Calculated properties

According to rMS-RPBEl, Ta4OsRu3 in C2 (remark: doubtful: it includes the strain energy of another functional's geometry) has a mixing energy relative to TaRu and TaOs in the Imma structure of -4.078 meV per atom.